delta′-NbN (space group No. 194), dilute Pd dopant
functional: r2SCAN
heat of solution of Pd on Nb's site: 2.56 eV
heat of solution of Pd on Nb's site at saturation: 2.70 eV
change of volume by one atom of Pd on Nb's site: 1.7 Å³